Simulation summary

r2SCAN gives a (100)-oriented full-Heusler Co2FeGe surface (FeGe-terminated, with 2 Co beneath and, on the other side, terminated by 2 Co, with FeGe beneath) an average surface energy of 2.52 J/m2 and a mean direction-averaged surface stress (tensile positive) of 3.6 N/m.
r2SCAN+rVV10 gives a (100)-oriented Mg3CdTe4 surface in P-4m2 (Mg2Te2-terminated, with MgCdTe2 beneath and, on the other side, MgCdTe2-terminated, with Mg2Te2 beneath) an average surface energy of 0.45 J/m2 and a mean direction-averaged surface stress (tensile positive) of 0.2 N/m.
r2SCAN gives the (100) surface of Mg5Al7O16 in P2/m (ending in 2 O over 2 Al and, on the other side, ending in Mg2Al2O4 over 2 O and MgAl) an average surface energy of 1.92 J/m2 and a mean direction-averaged surface stress (tensile positive) of -0.6 N/m.
r2SCAN gives the (11-20) surface of CuSi64 in R-3m (ending in 16 Si over 16 Si and CuSi16 and, on the other side, ending in 16 Si over CuSi16) an average surface energy of 1.65 J/m2 and a mean direction-averaged surface stress (tensile positive) of 0.2 N/m.
r2SCAN predicts that the (110) surface of CaAu5Zn in I-4m2 (ending in CaAu2 over Au and, on the other side, ending in Au over AuZn) has an average surface energy of 0.79 J/m2 and a mean direction-averaged surface stress (tensile positive) of 1.9 N/m.
r2SCAN+U predicts that a (001)-oriented La2Ni2O5 surface in C2/c (terminated by a half-occupied layer of O, with a half-occupied layer of O and 2 Ni beneath and, on the other side, terminated by a half-occupied layer of O, with a half-occupied layer of O and La2O beneath) has an average surface energy of 1.26 J/m2, a depth of empty surface states below the conduction band minimum of 0.58 eV and a mean direction-averaged surface stress (tensile positive) of 1.1 N/m.
r2SCAN+rVV10 predicts that a (110)-oriented HgCd3Te4 surface in I-42m (HgCdTe2-terminated, with Cd2Te2 beneath and, on the other side, Cd2Te2-terminated, with HgCdTe2 beneath) has an average surface energy of 0.34 J/m2 and a mean direction-averaged surface stress (tensile positive) of 0.3 N/m.
r2SCAN gives the (10-10) surface of Sr4Zn3F14 in P-62m (ending in F over Sr2ZnF4 and, on the other side, ending in F over SrF) an average surface energy of 0.64 J/m2, an E − E_VBM of occupied surface states of 0.42 eV and a mean direction-averaged surface stress (tensile positive) of 0.5 N/m.
r2SCAN predicts that the (010) surface of Mn3Co3Ga2 in Pmmm (ending in Mn3Co over Co2Ga2 and, on the other side, ending in Co2Ga2 over Mn3Co) has an average surface energy of 1.95 J/m2 and a mean direction-averaged surface stress (tensile positive) of 1.4 N/m.
r2SCAN gives a (111)-oriented FeSi-type AuBe surface (terminated by 3 Be, with 3 Au beneath and, on the other side, Au-terminated, with Be beneath) an average surface energy of 1.24 J/m2 and a mean direction-averaged surface stress (tensile positive) of 0.5 N/m.
r2SCAN gives the (10-11) surface of AlGeP in P3m1 (ending in Ge over Al and, on the other side, ending in Al over P) an average surface energy of 1.35 J/m2 and a mean direction-averaged surface stress (tensile positive) of 0.5 N/m.
r2SCAN predicts that a (101)-oriented BaAgSn3 surface in I4mm (terminated by a half-occupied layer of Ba, with Sn and Ag beneath and, on the other side, terminated by a half-occupied layer of Ba, with Sn and Sn beneath) has an average surface energy of 0.61 J/m2 and a mean direction-averaged surface stress (tensile positive) of 0.6 N/m.
r2SCAN predicts that a (10-11)-oriented rhombohedral B4C surface (terminated by a half-occupied layer of B, with C beneath and, on the other side, terminated by a half-occupied layer of B, with B and 2 B beneath) has an average surface energy of 3.09 J/m2 and a mean direction-averaged surface stress (tensile positive) of 1.7 N/m.